CsPb2SnO6 in C2/m by r2SCAN => magnetic moment per formula unit 0.00 μB
Al4Cr3Mn4Mo4W in #215 by TM (remark: another spin order may be lower) => magnetic moment per formula unit 8.14 μB
B4Fe3Mn in #6 by r2SCAN => magnetic moment per formula unit 8.62 μB
Rb2AgBrF8 in Immm by r2SCAN => magnetic moment per formula unit 0.00 μB
AsInSe3 in #8 by r2SCAN+rVV10 => magnetic moment per formula unit 0.00 μB
WI3 in P63/mcm by r2SCAN+U => magnetic moment per formula unit 0.00 μB
FeO14Si5Sr3 in #1 by r2SCAN (remark: another spin order may be lower) => magnetic moment per formula unit 4.00 μB
Nb2Ti in #164 by r2SCAN => magnetic moment per formula unit 0.00 μB
AgNi5Rh3 in #42 by PBEsol (remark: another spin order may be lower) => magnetic moment per formula unit 5.25 μB
CaCu2O4 in #88 by r2SCANh => magnetic moment per formula unit 0.00 μB
CeCo2Ge2 in I4/mmm by HSE06 => magnetic moment per formula unit 0.82 μB
hexagonal LuSi2 by r2SCAN => magnetic moment per formula unit 0.00 μB
Fe2HfSi2 in #57 by TM (remark: other calculations of this phase find no net moment) => magnetic moment per formula unit 1.24 μB
ThZr5Ge2O16 in P-42m by r2SCAN => magnetic moment per formula unit 0.00 μB
diopside-type CaGe2MgO6 by r2SCAN => magnetic moment per formula unit 0.00 μB
Yb2Mn12P7 in P-6 by r2SCAN => magnetic moment per formula unit 0.00 μB
AsCa4OSb in #107 by rev-vdW-DF2 => magnetic moment per formula unit 0.00 μB
HfNbO8TiV in #8 by HSE06 (remark: another spin order may be lower) => magnetic moment per formula unit 2.00 μB
Mn2NiRh9 in #123 by r2SCAN => magnetic moment per formula unit 2.62 μB
Ta3Ti2CN4 in P3m1 by SCAN (remark: another spin order may be lower) => magnetic moment per formula unit 1.63 μB
BiLaOSe2 in #129 by r2SCAN+rVV10 => magnetic moment per formula unit 0.00 μB
Al4Fe2Y3 in #2 by r2SCAN => magnetic moment per formula unit 4.60 μB
Ge8SSe7 in #2 by r2SCAN+rVV10 => magnetic moment per formula unit 0.00 μB
TlAuS2 in P4/mbm by HSEsol => magnetic moment per formula unit 0.00 μB
GeRh2Sc2 in #139 by r2SCAN => magnetic moment per formula unit 0.00 μB
Heusler GeMnRh2 in #225 by HSE06 => magnetic moment per formula unit 5.06 μB
CuAu-type NiPt by PBEsol => magnetic moment per formula unit 1.10 μB
BaFe2S4 in #182 by PBEsol => magnetic moment per formula unit 0.00 μB
χ-Co3W by BEEF-vdW (remark: other calculations of this phase find no net moment) => magnetic moment per formula unit 0.94 μB
As2Hf4Te3 in #160 by r2SCAN+rVV10 => magnetic moment per formula unit 0.00 μB
Bi2Cr2O7 in #227 by PBE+U (remark: another spin order may be lower) => magnetic moment per formula unit 7.77 μB
Cl3OTl2 in #164 by vdW-DF3-opt2 => magnetic moment per formula unit 0.00 μB